Computed values

N2O2CoF4 in P-1 was studied in r2SCAN+U+rVV10, where its cell volume equals 234.0 Å³, its number of atoms in the cell equals 18 and its volume per atom equals 13.00 Å³.
Within PBEsol, Ta in Fm-3m is found to have a cell volume of 73.03 Å³, a number of atoms in the cell of 4 and a volume per atom of 18.26 Å³.
Within r²SCAN, PaSi in Cmcm is found to have a cell volume of 170.4 Å³ and a number of formula units Z of 4.
Within PBEsol, Al6N3As2Sb in Cm is found to have a cell volume of 391.4 Å³, a number of atoms in the cell of 24 and a volume per atom of 16.31 Å³.
IrV5Si2 in Pm was studied in r²SCAN, where its cell volume (Z = 2) equals 204.5 Å³.
Within PBE+D3(BJ), TiZrTe4 in P2/m is found to have a cell volume of 159.3 Å³ and a number of formula units Z of 1.
NiFeSi in Pnma was studied in r²SCAN, where its cell volume equals 136.7 Å³ and its number of formula units Z equals 4.
Within PBEsol, NbCs2I6 in Fm-3m is found to have a cell volume of 1460 Å³ and a number of atoms in the cell of 36.
Within PET-OMat-S (machine-learned potential), Si4GeSn3 in P2 is found to have a cell volume of 209.5 Å³ and a number of atoms in the cell of 8.
B11 AgTi in P4/nmm was studied in HSE06, where its cell volume equals 69.16 Å³ and its number of formula units Z equals 2.
AgLaO2 in R-3m was studied in LDA, where its cell volume (hexagonal axes) equals 174.4 Å³ and its number of formula units Z equals 3.
Zn2LaMg2 in I4/mmm was studied in HISS+SOC, where its cell volume (Z = 2) equals 234.5 Å³.
NbTaN3 in Pmmn was studied in r²SCAN, where its cell volume equals 102.4 Å³, its number of formula units Z equals 2 and its volume per atom equals 10.24 Å³.
Within PBEsol, Al2In2SrBaTe8 in P422 is found to have a cell volume of 487.5 Å³ and a number of formula units Z of 1.
SnMg2GeO6 in Cm was studied in PBEsol, where its cell volume equals 236.5 Å³ and its number of atoms in the cell equals 20.
YSO in Cm was studied in MACE-MPA-0 (machine-learned potential), where its cell volume (Z = 4) equals 222.2 Å³.
Al5Sb3Se3 in Pmm2 was studied in r²SCAN, where its cell volume (11 atoms) equals 313.1 Å³.
BaMgSi in P-62m was studied in r²SCAN, where its cell volume equals 257.9 Å³ and its number of atoms in the cell equals 9.
Within rigid-ion Morse (force field), rutile TiO2 in P42/mnm is found to have a cell volume (Z = 2) of 62.80 Å³.
Within r²SCAN, Au5Pd6As in Immm is found to have a cell volume of 387.6 Å³ and a number of formula units Z of 2.
Within PBEsol, AlPbAuLi in F-43m is found to have a cell volume (Z = 4) of 318.7 Å³.
Within r²SCAN, BiIrLaO6 in P-31c is found to have a cell volume (Z = 2) of 265.9 Å³ and a volume per atom of 14.77 Å³.
pyrite-type osmium diselenide was studied in LAK, where its cell volume equals 220.9 Å³, its number of formula units Z equals 4 and its volume per atom equals 18.41 Å³.
Within PBEsol, Sc2Rh4Zn2B in I4/mmm is found to have a cell volume (18 atoms) of 250.5 Å³.